Q: What does r2SCAN+rVV10 shifted to the HSE06 gap give for orthorhombic PtHI (Ama2)?
A: The theoretical offset of the absorption onset above the band gap is 0.21 eV, the direct optical absorption onset E$_{onset}$ at 10 μm⁻¹ is 2.52 eV, the α$_{direct}$ at λ = 589 nm is 0.00 per μm and the ideal solar cell efficiency η (thickness L = 0.5 μm, direct absorption) is 14.0 %.

Task: estimate the r2SCAN+U shifted to the HSE06 gap result for monoclinic Ba$_4$Fe$_2$WMoO$_{12}$ (C2).
Answer: theoretical offset of the absorption onset above the band gap 0.19 eV, direct optical absorption onset E$_{onset}$ at 10 μm⁻¹ 1.92 eV, α$_{direct}$ at λ = 589 nm 15 per μm and ideal solar cell efficiency η (thickness L = 0.5 μm, direct absorption) 18.6 %